DFT results

At the HSE06 + SOC level, hole carriers in MgBeSi2P4 [I-4] shows a highest power factor over relaxation time (300 K) of 23 ×10¹⁰ W/(m K² s), a highest power factor over relaxation time (600 K) of 66 ×10¹⁰ W/(m K² s) and a highest power factor over relaxation time (900 K) of 100 ×10¹⁰ W/(m K² s).
According to DFT-r2SCAN, Hf2Zr3AlSi2N [C2/c] has a phonon-limited resistivity at 300 K of 105.9 μΩ cm.